Computed values

Crystal & Symmetry & Method & N(E$_F$) [per eV per atom] \\
\hline
cubic Zr$_6$GaSn & Pm-3 & r2SCAN & 0.89 \\
monoclinic Cu$_3$GeSe$_2$S$_2$ & C2 & r2SCAN & 0.56 \\